First-principles data

| compound | symmetry | functional | remark | bulk over shear modulus | longitudinal sound speed [km/s] | transverse sound speed [km/s] | mean sound speed [km/s] | Debye temperature [K] | minimum lattice thermal conductivity [W/(m K)] |
|---|---|---|---|---|---|---|---|---|---|
| Sr2PdMoO6 | C2/m | r2SCAN | - | 3.16 | 5.56 | 2.63 | 2.95 | 369 | 1.1 |
| PtC8H12S4 | P-1, No. 2 | r²SCAN+rVV10 | - | 2.28 | 2.74 | 1.44 | 1.61 | 214 | 0.63 |
| pharmacolite (CaHAsO4·2H2O) | - | r²SCAN+rVV10 | - | 2.65 | 5.22 | 2.61 | 2.93 | 409 | 1.3 |
| Rb2TiP2O8 | P-3, No. 147 | r2SCAN | - | 1.97 | 4.89 | 2.69 | 3.00 | 355 | 0.90 |
| Y3GeTe2 | Immm | r²SCAN+rVV10 | metallic, and in good metals electrons carry most of the heat | 1.59 | 4.58 | 2.68 | 2.97 | 292 | 0.60 |
| SnCa4S5 | I4, No. 79 | r2SCAN | - | 1.56 | 5.91 | 3.48 | 3.85 | 400 | 0.87 |
| ZnPt2Pd9 | P4/mmm, No. 123 | r2SCAN | metallic, and in good metals electrons carry most of the heat | 3.45 | 4.50 | 2.06 | 2.32 | 281 | 0.79 |
| K2SrCdSb2 | Pmc21 | r²SCAN+rVV10 | - | 1.67 | 3.35 | 1.93 | 2.15 | 199 | 0.39 |
| LuGd7O12 | I2_12_12_1, No. 24 | r2SCAN | - | 2.39 | 5.34 | 2.77 | 3.10 | 370 | 0.97 |
| Ni5Mn2Si | Pbam, No. 55 | r2SCAN | metallic, and in good metals electrons carry most of the heat | 2.24 | 6.18 | 3.27 | 3.66 | 485 | 1.4 |
| WOI2Br2 | C2/m, No. 12 | r²SCAN+rVV10 | - | 1.62 | 3.01 | 1.75 | 1.94 | 190 | 0.39 |
| ZnSrBaS3 | Pnma, No. 62 | r²SCAN+rVV10 | - | 1.73 | 4.67 | 2.67 | 2.96 | 302 | 0.65 |